Computed values

## Sr2RbF6 [Fmmm]
r²SCAN results
formation energy relative to the convex hull: 85 meV/atom
cohesive energy Ec: 4.49 eV/atom
D(EF): 0.25 per eV per atom
γ_band: 5.40 mJ/(mol K²)
ρ_calc: 3.86 g cm⁻³

## SnPd5Se [P4/mmm]
r²SCAN results
formation energy relative to the convex hull: 43 meV/atom
cohesive energy Ec: 4.12 eV/atom
D(EF): 0.67 per eV per atom
γ_band: 11.13 mJ/(mol K²)
ρ_calc: 10.37 g cm⁻³
formation energy with SOC: -0.358 eV/atom

## Al2Au7Ag [I4/mmm]
r²SCAN results
formation energy relative to the convex hull: 8 meV/atom
cohesive energy Ec: 3.61 eV/atom
D(EF): 0.29 per eV per atom
γ_band: 6.7 mJ/(mol K²)
ρ_calc: 14.19 g cm⁻³
formation energy with SOC: -0.217 eV/atom

## Ga2FeMn [Pmmm]
r²SCAN results
formation energy relative to the convex hull: 12 meV/atom
cohesive energy Ec: 3.56 eV/atom
D(EF): 0.28 per eV per atom
γ_band: 2.60 mJ/(mol K²)
ρ_calc: 7.72 g cm⁻³

## Ta2Se8I [I422]
r2SCAN+rVV10 results
formation energy relative to the convex hull: 0.0 meV/atom
cohesive energy Ec: 4.20 eV/atom
D(EF): 0.08 per eV per atom
γ_band: 2.1 mJ/(mol K²)
ρ_calc: 6.36 g cm⁻³
formation energy with SOC: -0.579 eV/atom

## GaAl2PAs2 [Imm2]
PET-OMAD-S (machine-learned potential) results
frequency of the lowest Γ-point optical mode (negative values denote imaginary frequencies): 85.11 cm^-1
linear CTE α_avg (300 K): 4.129 ppm/K
Gruneisen gamma at 300 K: 0.528
Cp (300 K): 132.78 J/(mol K)
entropy at 298.15 K: 168.12 J/(mol K)

## SrZn3Ge2 [C2/m]
r²SCAN results
formation energy relative to the convex hull: 76 meV/atom
cohesive energy Ec: 2.62 eV/atom
D(EF): 0.18 per eV per atom
γ_band: 2.52 mJ/(mol K²)
ρ_calc: 6.02 g cm⁻³

## YGd7O12 [I212121]
r²SCAN results
Cv (T = 50 K): 74 J/(mol K)
Cv (T = 100 K): 188 J/(mol K)
Cv (T = 200 K): 344 J/(mol K)
Cv (T = 298 K): 414 J/(mol K)
Cv (T = 600 K): 474 J/(mol K)
Cv (T = 1000 K): 490 J/(mol K)

## CaLa2CBi [P4/mmm]
r2SCAN+rVV10 results
formation energy relative to the convex hull: 30 meV/atom
cohesive energy Ec: 4.83 eV/atom
D(EF): 0.48 per eV per atom
γ_band: 5.60 mJ/(mol K²)
ρ_calc: 6.57 g cm⁻³
formation energy with SOC: -0.632 eV/atom

## Er2Na2B2TeO10 [P21/c]
r²SCAN results
vib. entropy (50 K): 20 J/(mol K)
vib. entropy (100 K): 80 J/(mol K)
vib. entropy (200 K): 206 J/(mol K)
vib. entropy (298 K): 313 J/(mol K)
vib. entropy (600 K): 549 J/(mol K)
vib. entropy (1000 K): 748 J/(mol K)

## PbFeGe [Ima2]
PBEsol+DMFT results
γel: 48.21 mJ/(mol K²)

## Sn3Pt2PdY2La [Amm2]
r²SCAN results
formation energy relative to the convex hull: 15 meV/atom
cohesive energy Ec: 5.26 eV/atom
D(EF): 0.31 per eV per atom
γ_band: 6.48 mJ/(mol K²)
ρ_calc: 9.61 g cm⁻³
formation energy with SOC: -1.089 eV/atom

## Ga2Co3Nb2 [R3m]
r²SCAN results
formation energy relative to the convex hull: 66 meV/atom
cohesive energy Ec: 4.97 eV/atom
D(EF): 0.23 per eV per atom
γ_band: 3.85 mJ/(mol K²)
ρ_calc: 8.53 g cm⁻³

## Sn4Pd15Sb [P4/mmm]
r²SCAN results
formation energy relative to the convex hull: 7 meV/atom
cohesive energy Ec: 4.33 eV/atom
D(EF): 0.17 per eV per atom
γ_band: 8.2 mJ/(mol K²)
ρ_calc: 11.34 g cm⁻³
formation energy with SOC: -0.472 eV/atom

## TaNbPd [I4mm]
r²SCAN results
formation energy relative to the convex hull: 43 meV/atom
cohesive energy Ec: 6.39 eV/atom
D(EF): 0.85 per eV per atom
γ_band: 6.00 mJ/(mol K²)
ρ_calc: 12.54 g cm⁻³
formation energy with SOC: -0.222 eV/atom

## Ga2Nb2Ti3 [R-3m]
r²SCAN results
formation energy relative to the convex hull: 79 meV/atom
cohesive energy Ec: 4.99 eV/atom
D(EF): 1.05 per eV per atom
γ_band: 17.29 mJ/(mol K²)
ρ_calc: 6.70 g cm⁻³